K2VS2F [P-3m1] / r²SCAN / volume of the unit cell: 241.3 Å³ / number of atoms in the cell: 12 / volume per atom: 20.11 Å³